DFT results

Nb₃C₂ (Fddd) | r²SCAN | unit cell volume: 1050 Å³ | number of atoms in the cell: 80
cadmium metastannate (R-3c) | r²SCAN | unit cell volume (hexagonal axes): 371.8 Å³ | number of atoms in the cell: 30
CoCuAl2 (Cmme) | EAM (force field) (remark: doubtful: it relaxed to a cell whose proportions differ from the given one's by over 8%) | unit cell volume: 226.9 Å³ | number of atoms in the cell: 16
Li4Co3OF8 (Cm) | PBEsol | unit cell volume: 297.8 Å³ | number of atoms in the cell: 32
LaSi₆ (Cmcm) | PET-OMat-S (machine-learned potential) | conventional cell volume: 524.8 Å³ | number of formula units Z: 4 | volume per atom: 18.74 Å³
Ga₄AlAs₅ (I-4) | r²SCAN | cell volume: 455.6 Å³ | number of formula units Z: 2
carbon (Immm) | HSE06+D3 | volume of the conventional unit cell (120 atoms): 1234 Å³
Na₃GdI₃Br₃ (R3) | r2SCAN+rVV10 | unit cell volume (hexagonal axes): 1034 Å³ | number of formula units Z: 3 | volume per atom: 34.45 Å³
cadmium telluride | PET-OMAD-S (machine-learned potential) | conventional cell volume: 274.1 Å³ | number of atoms in the cell: 8
MgGe3O4 (P4mm) | LDA | volume of the conventional unit cell: 111.8 Å³ | number of formula units Z: 1
SrCaCu₂O₄ (P4/mmm) | SevenNet-l3i5 (machine-learned potential) | unit-cell volume: 102.3 Å³ | number of formula units Z: 1
SnSiGe₂ (R3m) | SevenNet-0 (machine-learned potential) | conventional cell volume (hexagonal axes): 306.3 Å³ | number of formula units Z: 3
SrMg₂F₆ (P-31m) | vdW-DF3-opt2 | cell volume: 123.8 Å³ | number of atoms in the cell: 9 | volume per atom: 13.75 Å³
Ni₂NbSi (Pmn2₁) | r²SCAN | unit-cell volume: 810.9 Å³ | number of formula units Z: 16
D022 TaNi₃ | HSE06 | unit cell volume (Z = 2): 95.57 Å³
SrCd₁₅O₁₆ (Im-3m) | HSE06 | cell volume: 848.0 Å³ | number of formula units Z: 2